Li2AuGe (space group F-43m) / PET-OMAD-S (machine-learned potential) / unit-cell volume 231.5 Å³ / number of formula units Z 4 / volume per atom 14.47 Å³